| Crystal | Space group | Functional | Result |
|---|---|---|---|
| CoNdH₆ | #166 | DFT (r2SCAN) | conventional cell volume (hexagonal axes) 192.0 Å³; number of atoms in the cell 24; volume per atom 8.000 Å³ |
| Al₂CaAs₂ | #166 | DFT (r2SCAN) | unit-cell volume (hexagonal axes, 15 atoms) 349.1 Å³ |
| MgGeAs2 | I-42d | DFT (r2SCAN) | volume of the conventional unit cell 394.3 Å³; number of formula units Z 4; volume per atom 24.64 Å³ |
| Y₂MgS₃ | #164 | DFT-LDA | cell volume 113.8 Å³; number of atoms in the cell 6 |
| HfZrTi2Se8 | C222 | DFT (PBEsol) | unit-cell volume (24 atoms) 561.7 Å³; volume per atom 23.41 Å³ |
| AlWTiC | #164 | mBEEF | cell volume 105.8 Å³; number of atoms in the cell 8 |
| ScInCu₂Se₃S | #1 | DFT-LDA | unit cell volume 179.0 Å³; number of formula units Z 1; volume per atom 22.37 Å³ |
| ThCr2Si2-type Co₂SrSi₂ | #139 | DFT (r2SCAN) | unit cell volume (Z = 2) 165.2 Å³ |
| HfCu₂BaS₄ | #23 | DFT (r2SCAN) | volume of the unit cell 385.0 Å³; number of formula units Z 2; volume per atom 24.06 Å³ |
| PtMo₃Ti₄ | #47 | AM05 | unit cell volume 121.1 Å³; number of formula units Z 1; volume per atom 15.14 Å³ |
| rock-salt calcium telluride | #225 | MS2 | unit-cell volume 259.6 Å³; number of atoms in the cell 8 |
| YInIr2O7 | Imma | SevenNet-l3i5 (machine-learned potential) | unit cell volume (44 atoms) 529.5 Å³ |
| In3SbAs2 | Imm2 | DFT-LDA | unit cell volume (12 atoms) 357.2 Å³; volume per atom 29.76 Å³ |
| cubic double perovskite barium yttrium ruthenate | - | DFT (PBE) | cell volume 592.4 Å³; number of formula units Z 4 |
| InZnHfSc | #99 | DFT (r2SCAN) | unit cell volume (4 atoms) 79.44 Å³ |
| ordered HgS₀.₅Se₀.₅ | #31 | Stillinger-Weber (force field) | volume of the unit cell 212.5 Å³; number of atoms in the cell 8 |
| RbClF₂ | #166 | vdW-DF2 | volume of the unit cell (hexagonal axes) 324.8 Å³; number of atoms in the cell 12; volume per atom 27.07 Å³ |
| CoRh₆Mn₅C₃ | #51 | DFT (PBE) | unit cell volume (Z = 2) 368.4 Å³ |
| Au₃Pd₃Mg | #176 | EAM (force field) | cell volume V (Z = 2) 230.0 Å³ |
| body-centered cubic gold | - | DFT-LDA | conventional cell volume 33.77 Å³; number of atoms in the cell 2 |
| hexagonal close-packed cadmium | - | DFT (PBE) | conventional cell volume 46.31 Å³; number of atoms in the cell 2 |
| ZnZr₂N | #63 | DFT (PBEsol) | cell volume (16 atoms) 243.4 Å³ |
| ordered In₀.₈Al₀.₂N | #160 | HISS | unit cell volume (hexagonal axes) 424.2 Å³; number of atoms in the cell 30; volume per atom 14.14 Å³ |
| Sn₂PbSrO₆ | #146 | r2SCAN+rVV10 | cell volume (hexagonal axes, Z = 3) 447.9 Å³ |